## Li13Nb16O32 in P-3m1
r2SCAN results
cell volume: 617.3 Å³
number of formula units Z: 1

## Ag<sub>6</sub>Zn<sub>3</sub>F<sub>14</sub> in #143
r2SCAN results
cell volume (23 atoms): 306.6 Å³

## Sr<sub>2</sub>MgRhO<sub>6</sub> in #148
PBEsol results
cell volume (hexagonal axes, Z = 3): 358.6 Å³

## KSc<sub>2</sub>NbO<sub>6</sub> in #12
MACE-MPA-0 (machine-learned potential) results
cell volume (40 atoms): 521.5 Å³